Simulation summary

crystal & symmetry & case & method & result \\
\hline
Bi12In3TiO28 & P1 & (11-1) surface & r²SCAN & surface energy 0.6 J/m² \\
orthorhombic CoP(010) surface & Pnma & - & r²SCAN & adsorption energy of NH2 by r2SCAN -0.28 eV \\